Calculated properties

We ran HSEsol on W5Mo3 in P4/mmm and found that its cell volume is 123.1 Å³, its number of formula units Z is 1 and its volume per atom is 15.39 Å³.
We ran vdW-DF-C09 on Ga2SiTe in I-42d and found that its unit cell volume is 420.0 Å³ and its number of atoms in the cell is 16.
When Ti3Co2Cu in P4/mmm is calculated with EAM (force field), the unit cell volume is 86.14 Å³, the number of formula units Z is 1 and the volume per atom is 14.36 Å³.
We ran LDA on TaAu3 in P-6m2 and found that its unit cell volume is 66.59 Å³ and its number of formula units Z is 1.
When TaV2Ge6 in C222 is calculated with r2SCAN+SOC, the volume of the unit cell is 270.1 Å³, the number of atoms in the cell is 18 and the volume per atom is 15.01 Å³.
We ran r2SCAN on Ga7RuSi8O28 in P1 and found that its unit cell volume (44 atoms) is 487.5 Å³.
We ran r2SCAN+rVV10 on AuBSe2 in I-42d and found that its cell volume is 299.8 Å³ and its number of formula units Z is 4.
We ran LDA on Ta2Si3C3Sn2 in R3m and found that its conventional cell volume (hexagonal axes) is 445.5 Å³ and its number of atoms in the cell is 30.